First-principles data

Calculations on Al₂Ga₂SnSb₂Te in C2, monoclinic with hybrid DFT (HSE06) yield a volume of the unit cell (16 atoms) of 474.9 Å³.

Calculations on Sc₂ZrO₅ in Cmcm, orthorhombic with DFT (r2SCAN) yield a volume of the unit cell (32 atoms) of 432.6 Å³.

With r2SCAN+rVV10, we obtain for fluorite-type barium chloride a volume of the unit cell (Z = 4) of 387.4 Å³.

With DFT (PBEsol), we obtain for Cs₃Ag₂I in P4/mmm, tetragonal a volume of the unit cell of 255.1 Å³, a number of formula units Z of 1 and a volume per atom of 42.52 Å³.

With HSE06+D3(BJ), we obtain for In₂Ga₂Se₃Te in Cm, monoclinic a volume of the unit cell of 433.7 Å³ and a number of formula units Z of 2.

With DFT (PBEsol), we obtain for AuNiPdSn in P3m1, trigonal a volume of the unit cell of 70.73 Å³ and a number of atoms in the cell of 4.

Calculations on Sn₃Cd₃Se₅Te in P4mm, tetragonal with DFT (PBEsol) yield a volume of the unit cell (12 atoms) of 302.7 Å³.

With r2SCAN0, we obtain for AgCuZnSnTe₄ in I4̄, tetragonal a volume of the unit cell (16 atoms) of 482.1 Å³.

Calculations on Ir2SbAsSe2 in P21 with DFT (PBEsol) yield a volume of the unit cell (12 atoms) of 223.4 Å³.

With DFT (r2SCAN), we obtain for CsS in P-6m2 a volume of the unit cell (4 atoms) of 158.6 Å³ and a volume per atom of 39.65 Å³.

Calculations on Nb₃W₁₃ in Amm2, orthorhombic with DFT (PBEsol) yield a volume of the unit cell (Z = 2) of 511.4 Å³.

With CHGNet 0.3.0 (machine-learned potential), we obtain for PtPdSi₂ in Pmn2₁, orthorhombic a volume of the unit cell (Z = 2) of 122.5 Å³.

With DFT (PBE), we obtain for CdAg2Sn in F-43m a volume of the unit cell (Z = 4) of 343.1 Å³.

Calculations on Cu4ClI3 in Cm with DFT (PBEsol) yield a volume of the unit cell (16 atoms) of 389.1 Å³.

Calculations on BePt₂S₃ in I4̄m2, tetragonal with hybrid DFT (HSE06) yield a volume of the unit cell (Z = 2) of 206.3 Å³.

Calculations on WCuAl in P3₁12, trigonal with hybrid DFT (HSE06) yield a volume of the unit cell of 129.2 Å³ and a number of atoms in the cell of 9.